Calculated properties

α-Al(110)/cubic ZrO2(110) junction, fit 3
functional: r²SCAN+rVV10
minimum atom–atom distance between film and substrate: 1.84 Å
interfacial dipole energy: 2.22 eV

I-4 Ni3P(110) on Fm-3m BaF2(110)
functional: r²SCAN+rVV10
minimum atom–atom distance between film and substrate: 2.05 Å
interfacial dipole energy: 1.93 eV

P63/mmc NiAs(10-10) on P2/c InNbO4(010)
functional: r²SCAN+rVV10
minimum atom–atom distance between film and substrate: 1.91 Å
interfacial dipole energy: 0.10 eV

hexagonal Y5Ge3(10-10)/orthorhombic AlInN2(110) [wurtzite (10-10)] junction
functional: r²SCAN+rVV10
minimum atom–atom distance between film and substrate: 2.25 Å
interfacial dipole energy: -0.48 eV

Fm-3m Ni(111) on Fm-3m MgO(100)
functional: r²SCAN+rVV10
minimum atom–atom distance between film and substrate: 2.20 Å
interfacial dipole energy: 2.06 eV

α-Al(111)/hexagonal Al5C3N(0001) junction
functional: r²SCAN+rVV10
minimum atom–atom distance between film and substrate: 2.11 Å
interfacial dipole energy: 0.735 eV

cubic MgAu(111)/hexagonal CaAgP(10-10) junction
functional: r²SCAN+rVV10
minimum atom–atom distance between film and substrate: 2.51 Å
interfacial dipole energy: 0.54 eV

Fm-3m Co2MnSi(111) on Fm-3m CdF2(111)
functional: r²SCAN+rVV10
minimum atom–atom distance between film and substrate: 1.99 Å
interfacial dipole energy: -0.65 eV

hexagonal WC(11-20)/trigonal ZrS2(0001) junction
functional: r²SCAN+rVV10
minimum atom–atom distance between film and substrate: 2.43 Å
interfacial dipole energy: -0.65 eV

Pm-3m CoGa(110) on P3121 GeO2(10-11)
functional: r²SCAN+rVV10
minimum atom–atom distance between film and substrate: 1.98 Å

cubic TbHg(100)/cubic BaSnO3(100) junction
functional: r²SCAN+rVV10
minimum atom–atom distance between film and substrate: 2.15 Å
interfacial dipole energy: 2.03 eV

trigonal SiO2(10-10)/SiC(110) [F-43m] junction
functional: r²SCAN+rVV10
minimum atom–atom distance between film and substrate: 1.51 Å

tetragonal Ti5Se4(100)/cubic SiGe(110) junction
functional: r²SCAN+rVV10
minimum atom–atom distance between film and substrate: 2.39 Å
interfacial dipole energy: -1.49 eV

hexagonal MoN(10-10)/NaCl-type HoS(100) junction
functional: r²SCAN+rVV10
minimum atom–atom distance between film and substrate: 2.35 Å
Φ(MoN) − Φ(HoS): 2.49 eV

hexagonal Mg(0001)/hexagonal GaS(0001) junction
functional: r²SCAN+rVV10
minimum atom–atom distance between film and substrate: 2.96 Å
interfacial dipole energy: -0.187 eV

hexagonal Mg(10-10)/hexagonal GaN(10-10) junction
functional: r²SCAN+rVV10
minimum atom–atom distance between film and substrate: 2.01 Å
interfacial dipole energy: -1.22 eV